DFT results

PBEsol predicts that AlMoIrRh (Pmmm) has a lowest optical phonon frequency at Γ (imaginary shown as negative) of -35.36 1/cm. r²SCAN gives Al2Ga2SbAs3 (#25) ((001) in-plane biaxial strain of +0.75%) a lowest optical phonon frequency at Γ (imaginary shown as negative) of 60.79 1/cm. PET-OMAD-S+D3(BJ) (machine-learned potential) predicts that Zn5Se2Te3 (R3m) has a lowest optical phonon frequency at Γ (imaginary shown as negative) of 30.02 1/cm, an average κL at 300 K of 9.963 W/m-K, a κL perpendicular to c at 300 K of 10.69 W/m-K, a c-axis component of the lattice thermal conductivity tensor at 300 K of 8.509 W/m-K and an orientation-averaged phonon thermal conductivity at 300 K for isotopically pure material of 10.32 W/m-K. PBEsol predicts that TaVMoCu (#216) has a lowest optical phonon frequency at Γ (imaginary shown as negative) of 150.8 1/cm. r²SCAN predicts that Ca2FeCo3Si2P2 (#5) ((001) in-plane biaxial strain of -2.4%) has a lowest optical phonon frequency at Γ (imaginary shown as negative) of 180.9 1/cm. HSE06 gives WMoVC3 (P-6) a lowest optical phonon frequency at Γ (imaginary shown as negative) of 200.3 1/cm. HSE06 predicts that CsSiS3 (#2) (in the CsSiSe3 lattice) has a lowest optical phonon frequency at Γ (imaginary shown as negative) of 24.39 1/cm. optPBE-vdW gives RbKCu2Se2 (P-3m1) a lowest optical phonon frequency at Γ (imaginary shown as negative) of 55.23 1/cm. r²SCAN predicts that CaNiCu2 (#160) has a lowest optical phonon frequency at Γ (imaginary shown as negative) of 91.69 1/cm. r2SCAN+D3(BJ) predicts that ordered Hf0.5Ti0.5Te2 (#10) (external pressure of 6 GPa) has a lowest optical phonon frequency at Γ (imaginary shown as negative) of 87.02 1/cm. PET-OMAD-S (machine-learned potential) predicts that L12 NbRu3 has a lowest optical phonon frequency at Γ (imaginary shown as negative) of 147.8 1/cm. LDA predicts that CdAs2 (cadmium diarsenide) (#98) (uniaxial [110] strain of -1.5%) has a lowest optical phonon frequency at Γ (imaginary shown as negative) of 48.45 1/cm. r²SCAN predicts that V5Ga (Cmmm) has a lowest optical phonon frequency at Γ (imaginary shown as negative) of 135.6 1/cm. WC gives Ag3Ga (Pm-3m) a lowest optical phonon frequency at Γ (imaginary shown as negative) of 100.2 1/cm. PET-OMat-S (machine-learned potential) predicts that Nb5Mo3 (Pmm2) has a lowest optical phonon frequency at Γ (imaginary shown as negative) of 118.3 1/cm. PET-OMat-S (machine-learned potential) predicts that CoPtSi4 (#123) has a lowest optical phonon frequency at Γ (imaginary shown as negative) of 120.8 1/cm.